crystal  space group  case  functional  result  expt.
Sn2H2Cl4  P2_1/c  at 1.5 GPa  HSE06+BSE  binding energy of the lowest direct exciton 0.660 eV; energy of the lowest bright exciton 3.644 eV; refractive index at 589 nm with excitons 2.201  -
magnesium hexafluorostannate  Fm-3m  at 4 GPa  HSE06+BSE  binding energy of the lowest direct exciton 2.601 eV; energy of the lowest bright exciton 6.020 eV; refractive index at 589 nm with excitons 1.429  -
Li6NI3  P-3m1  -  HSE06+BSE  binding energy of the lowest direct exciton 0.508 eV; energy of the lowest bright exciton 2.774 eV; refractive index at 589 nm with excitons 2.414  -
KHBr2  R-3m  -1.2% uniaxial strain along [1-100]  HSE06+BSE  binding energy of the lowest direct exciton 1.261 eV; energy of the lowest bright exciton 4.368 eV; refractive index at 589 nm with excitons 1.796  -
PbGeAl2F10  C2  -  HSE06+BSE  binding energy of the lowest direct exciton 1.689 eV; energy of the lowest bright exciton 4.533 eV; refractive index at 589 nm with excitons 1.723  -
SnCaP2O8  C2/m  -  HSE06+BSE  binding energy of the lowest direct exciton 0.980 eV; refractive index at 589 nm with excitons 1.736  -
C2Cl4N3As  Cmcm  -  HSE06+BSE  binding energy of the lowest direct exciton 1.528 eV; energy of the lowest bright exciton 3.015 eV; refractive index at 589 nm with excitons 1.968  -
AlBN2  Cm  -0.5% equibiaxial strain in (100)  HSE06+BSE  binding energy of the lowest direct exciton 0.427 eV; energy of the lowest bright exciton 4.510 eV; refractive index at 589 nm with excitons 2.316  -
N  C2221  at 1.5 GPa  HSE06+BSE  binding energy of the lowest direct exciton 5.668 eV; energy of the lowest bright exciton 7.623 eV; onset of strong absorption (10 per μm) 7.579 eV; reflectance at 589 nm 3.577 %; refractive index at 589 nm 1.466  N2 (solid) at ambient pressure: refractive index = 1.22 (at 488 nm, 60 K)
PbCs2Se2O8  R-3m  in the Rb2PbSe2O8 lattice  HSE06+BSE  binding energy of the lowest direct exciton 1.375 eV; energy of the lowest bright exciton 4.357 eV; refractive index at 589 nm with excitons 1.978  -
Ti2HfGeO8  Immm  -  HSE06+BSE  binding energy of the lowest direct exciton 0.397 eV; refractive index at 589 nm with excitons 2.363  -
C6H4F8N2O6  P-1  +1.6% equibiaxial strain in (100)  G0W0+BSE  binding energy of the lowest direct exciton 5.377 eV; energy of the lowest bright exciton 7.127 eV; refractive index at 589 nm with excitons 1.454  -